Simulation summary

Mn2Ni3Rh3 (Pmmm) by r2SCAN -> nearest neighbours (Mn–Ni) 2.56 Å, nearest neighbours (Mn–Rh) 2.56 Å, nearest neighbours (Ni–Ni) 2.58 Å, nearest neighbours (Ni–Rh) 2.58 Å